Computed values

We ran r2SCAN+rVV10 on tetragonal Y2BiO2(001) with an orthorhombic TiB(001) overlayer and found that its work of separation is 2.35 J/m², its shortest distance across is 2.39 Å and its contact potential is -1.21 eV. We ran r2SCAN+rVV10 on orthorhombic Rb2S3(010) with a triclinic HfZrO4(001) [baddeleyite (001)] overlayer and found that its work of separation is 1.11 J/m², its shortest distance across is 2.65 Å and its interface dipole is 0.88 eV.